First-principles data

Q: What does r2SCAN+rVV10 shifted to the HSE06 gap give for AgTeBr (P21/m)?
A: The refractive index at 589 nm (at 31° from a) is 2.46, the refractive index at 589 nm (at 21° from c) is 3.65 and the refractive index at 589 nm (along b) is 4.09.

Q: What does r2SCAN shifted to the HSE06 gap give for Cu2ZnO3 (Pmmn)?
A: The refractive index at 589 nm (along a) is 3.07, the refractive index at 589 nm (along b) is 2.35 and the refractive index at 589 nm (along c) is 2.14.

Q: What does r2SCAN+rVV10 shifted to the HSE06 gap give for Rb2Zn3Se4 (Ibam)?
A: The refractive index at 589 nm (along a) is 2.37, the refractive index at 589 nm (along b) is 2.37 and the refractive index at 589 nm (along c) is 2.31.

Q: What does r2SCAN+U shifted to the HSE06 gap give for Ca2Mn2Si4O11(OH)4·2H2O (C2)?
A: The refractive index at 589 nm (at 30° from a) is 1.64, the refractive index at 589 nm (along b) is 1.70 and the refractive index at 589 nm (at 29° from c) is 1.70.
Measurements on Ca2Mn2(Si4O11(OH)2)(OH)2(H2O)2 (ruizite) find a refractive index of 1.734 (at 589 nm, greatest principal value).

Q: What does r2SCAN+rVV10 shifted to the HSE06 gap give for AgCdInSe3 (Cm)?
A: The refractive index at 589 nm (along b) is 2.52, the refractive index at 589 nm (at 12° from a) is 2.82 and the refractive index at 589 nm (at 37° from c) is 2.85.

Q: What does r2SCAN+U shifted to the HSE06 gap give for Rb2KUCl8 (P2/m)?
A: The refractive index at 589 nm (at 34° from c) is 1.70, the refractive index at 589 nm (at 35° from a) is 1.85 and the refractive index at 589 nm (along b) is 1.88.

Q: What does r2SCAN+U+rVV10 shifted to the HSE06 gap give for CsWBr6 (cesium hexabromotungstate(V)) (C2/c)?
A: The refractive index at 589 nm (at 4° from a) is 2.08, the refractive index at 589 nm (along b) is 2.22 and the refractive index at 589 nm (nearly perpendicular to the ab plane) is 2.54.

Task: estimate the r2SCAN+rVV10 shifted to the HSE06 gap result for Tl2POF5 (I4mm).
Answer: refractive index at 589 nm (across c) 1.77 and refractive index at 589 nm (along c) 1.72